Calculated properties

[r2SCAN+U] Ra2LuMoO6 [Immm, no. 71]: field gradient Vzz (Mo) = 13.6 ×10²¹ V/m², field gradient's asymmetry (Mo) = 0.47, quadrupole coupling size (Mo) = 7.23 MHz, highest NQR line (Mo) = 2.08 MHz
[r²SCAN] Ti2MoGa3 [Cmmm, no. 65]: field gradient Vzz (Ti) = -1.56 ×10²¹ V/m², field gradient's asymmetry (Ti) = 0.88, quadrupole coupling size (Ti) = 9.30 MHz, highest NQR line (Ti) = 1.83 MHz, field gradient Vzz (Mo) = -6.54 ×10²¹ V/m², field gradient's asymmetry (Mo) = 0.32
[r²SCAN] TiNbPdZn [P4mm, no. 99]: field gradient Vzz (Zn) = -2.56 ×10²¹ V/m², field gradient's asymmetry (Zn) = 0.00, quadrupole coupling size (Zn) = 7.54 MHz, highest NQR line (Zn) = 2.26 MHz
[r2SCAN+rVV10] Tl2AgU2Se6 [C2/m, no. 12]: field gradient Vzz (Tl) = -6.39 ×10²¹ V/m², field gradient Vzz (Ag) = -2.45 ×10²¹ V/m², field gradient's asymmetry (Ag) = 0.78
[r2SCAN+U] Mn2FeWO6 [P1, no. 1]: field gradient Vzz (Fe) = 16.0 ×10²¹ V/m², field gradient's asymmetry (Fe) = 0.15, field gradient Vzz (W) = 9.27 ×10²¹ V/m², field gradient's asymmetry (W) = 0.51
[r²SCAN] Ti2GeH [I4/mcm, no. 140]: field gradient Vzz (Ti) = -1.82 ×10²¹ V/m², field gradient's asymmetry (Ti) = 0.98, quadrupole coupling size (Ti) = 10.9 MHz, highest NQR line (Ti) = 2.09 MHz, field gradient Vzz (Ge) = 12.9 ×10²¹ V/m², field gradient's asymmetry (Ge) = 0.00
[r²SCAN] Mn2Pd5Sb [Pbam]: field gradient Vzz (Mn) = -1.21 ×10²¹ V/m², field gradient's asymmetry (Mn) = 1, quadrupole coupling size (Mn) = 9.63 MHz, highest NQR line (Mn) = 2.55 MHz, field gradient Vzz (Sb) = 4.18 ×10²¹ V/m², field gradient's asymmetry (Sb) = 0.04
[r²SCAN] LaHTe [P-6m2, no. 187]: field gradient Vzz (La) = 4.46 ×10²¹ V/m², field gradient's asymmetry (La) = 0.00, quadrupole coupling size (La) = 22.2 MHz, highest NQR line (La) = 4.76 MHz, field gradient Vzz (H) = -0.33 ×10²¹ V/m², field gradient's asymmetry (H) = 0.00
[r2SCAN+U] Rb3Fe(PO4)2 [C2/m, no. 12]: field gradient Vzz (Fe) = 2.69 ×10²¹ V/m², field gradient's asymmetry (Fe) = 0.59, field gradient Vzz (P) = -1.99 ×10²¹ V/m², field gradient's asymmetry (P) = 0.03
[r²SCAN] ScZnGaGe [Pmmm, no. 47]: field gradient Vzz (Ge) = 14.2 ×10²¹ V/m², field gradient's asymmetry (Ge) = 0.25, quadrupole coupling size (Ge) = 67.3 MHz, highest NQR line (Ge) = 11.2 MHz
[r²SCAN] Ti8CoCu3 [P4/mmm, no. 123]: field gradient Vzz (Co) = -0.38 ×10²¹ V/m², field gradient's asymmetry (Co) = 0.00, quadrupole coupling size (Co) = 3.90 MHz, highest NQR line (Co) = 0.835 MHz
[r2SCAN+rVV10] Fr2GeP2 [Ibam, no. 72]: field gradient Vzz (Fr) = -15.2 ×10²¹ V/m², field gradient's asymmetry (Fr) = 0.82, field gradient Vzz (Ge) = -1.74 ×10²¹ V/m², field gradient's asymmetry (Ge) = 0.29, quadrupole coupling size (Ge) = 8.26 MHz, highest NQR line (Ge) = 1.37 MHz